With r²SCAN, we obtain for Sr2Pd4ZnSn3 (space group P-4m2, No. 115) a resistivity–mean free path product along the worst axis of 27.2 ×10⁻¹⁶ Ω m².
Calculations on YRh3Cu2 (space group P6/mmm) with r²SCAN yield a resistivity–mean free path product along the worst axis of 13.4 ×10⁻¹⁶ Ω m².
With r²SCAN, we obtain for Pt2Ag3Au4 (space group C2/m, No. 12) a resistivity–mean free path product along the worst axis of 15.1 ×10⁻¹⁶ Ω m².
With r²SCAN, we obtain for YPt5Al (space group P4/mmm) a resistivity–mean free path product along the worst axis of 16.0 ×10⁻¹⁶ Ω m².
With r²SCAN, we obtain for Ca2Pd2Ga (space group C2/c, No. 15) a resistivity–mean free path product along the worst axis of 51.7 ×10⁻¹⁶ Ω m².
With r²SCAN, we obtain for Zr3C2N (space group I4/mmm) a resistivity–mean free path product along the worst axis of 15.2 ×10⁻¹⁶ Ω m².
Calculations on TiAgAl6 (space group P-6m2, No. 187) with r²SCAN yield a resistivity–mean free path product along the worst axis of 17.5 ×10⁻¹⁶ Ω m².
Calculations on CaPd2Ag (space group P4/mmm, No. 123) with r²SCAN yield a resistivity–mean free path product along the worst axis of 16.3 ×10⁻¹⁶ Ω m².
Calculations on CaNiTa2N4 (space group Cmcm, No. 63) with r²SCAN yield a resistivity–mean free path product along the worst axis of 116 ×10⁻¹⁶ Ω m².
Calculations on CaMg4In2 (space group P42/mnm, No. 136) with r²SCAN yield a resistivity–mean free path product along the worst axis of 25.9 ×10⁻¹⁶ Ω m².
With r²SCAN, we obtain for TaRuGe (space group Ima2, No. 46) a resistivity–mean free path product along the worst axis of 52.9 ×10⁻¹⁶ Ω m².
Calculations on Hf3Rh2PdGaAl2 (space group Amm2, No. 38) with r²SCAN yield a resistivity–mean free path product along the worst axis of 50.5 ×10⁻¹⁶ Ω m².
Calculations on NaTiNbSe4 (space group Cm) with r²SCAN yield a resistivity–mean free path product along the worst axis of 960 ×10⁻¹⁶ Ω m².
Calculations on KCoTc2O8 (space group P-3, No. 147) with r2SCAN+U yield a resistivity–mean free path product along the worst axis of 100 ×10⁻¹⁶ Ω m² and a transport spin polarisation of -100 %.
Calculations on PtAu (space group Cmmm, No. 65) with r²SCAN yield a resistivity–mean free path product along the worst axis of 9.08 ×10⁻¹⁶ Ω m².
Calculations on CsCdZnF6 (space group Imma, No. 74) with r²SCAN yield a resistivity–mean free path product along the worst axis of 92.3 ×10⁻¹⁶ Ω m² and a transport spin polarisation of -100 %.
Calculations on RhPt2Zn4 (space group I4/mmm, No. 139) with r²SCAN yield a resistivity–mean free path product along the worst axis of 21.9 ×10⁻¹⁶ Ω m².
Calculations on FeRhSbO6 (space group P-31c, No. 163) with r2SCAN+U yield a resistivity–mean free path product along the worst axis of 105 ×10⁻¹⁶ Ω m² and a transport spin polarisation of -100 %.
With r²SCAN, we obtain for Pt6ZnGa (space group P4/mmm, No. 123) a resistivity–mean free path product along the worst axis of 8.84 ×10⁻¹⁶ Ω m².
With r²SCAN, we obtain for TiCuGaGe (space group P4/nmm, No. 129) a resistivity–mean free path product along the worst axis of 12.4 ×10⁻¹⁶ Ω m².
Calculations on CaRhGe2 (space group Immm) with r²SCAN yield a resistivity–mean free path product along the worst axis of 33.4 ×10⁻¹⁶ Ω m².
With r2SCAN+rVV10, we obtain for Pt2SbTe (space group R3m, No. 160) a resistivity–mean free path product along the worst axis of 19.4 ×10⁻¹⁶ Ω m².
Calculations on Y6InAl2 (space group Immm, No. 71) with r²SCAN yield a resistivity–mean free path product along the worst axis of 61.2 ×10⁻¹⁶ Ω m².
Calculations on Ca3Ag11 (space group Immm) with r²SCAN yield a resistivity–mean free path product along the worst axis of 18.0 ×10⁻¹⁶ Ω m².